Simulation summary

When cubic CdKF₃ in Pm3̄m is calculated with r2SCAN+D4, the cell volume (5 atoms) is 84.64 Å³. We ran DFT-HSE06 on ZrPtSn in F-43m and found that its unit cell volume is 256.9 Å³ and its number of formula units Z is 4. When Rb4K2AsBi in P3m1 is calculated with DFT-HSE06, the unit cell volume is 369.1 Å³ and the number of atoms in the cell is 8. We ran DFT-PBEsol on hexagonal HfB₂ and found that its volume of the conventional unit cell is 29.19 Å³ and its number of formula units Z is 1. We ran DFT-r2SCAN on SnGaBaH in P3m1 and found that its unit cell volume (Z = 1) is 97.01 Å³. We ran MACE-MPA-0 (machine-learned potential) on AlRuN₂ in P4̄m2 (remark: doubtful: it relaxed to a cell whose proportions differ from the given one's by over 8%) and found that its unit cell volume is 44.75 Å³ and its number of formula units Z is 1. When Al₄In₂Ag₅LiSe₁₂ in I4̄ is calculated with DFT-HSE06, the unit cell volume is 1232 Å³, the number of atoms in the cell is 48 and the volume per atom is 25.67 Å³. When FeMn₄Ti₅ in P4/mmm is calculated with DFT-r2SCAN (remark: doubtful), the unit cell volume (10 atoms) is 137.9 Å³. When IrPtSi2 in P21/m is calculated with PET-MAD-S 1.6 (machine-learned potential), the unit cell volume is 117.9 Å³ and the number of formula units Z is 2. We ran r2SCAN+U on CoLaBaO₄ in P2₁ and found that its cell volume is 205.0 Å³ and its number of formula units Z is 2. When Sc₆Tl₂N₃S₂ in P3̄m1 is calculated with DFT-r2SCAN, the cell volume V (13 atoms) is 209.2 Å³. When Sn₂Ta in Fddd is calculated with DFT (LDA), the volume of the conventional unit cell is 1038 Å³ and the number of formula units Z is 16.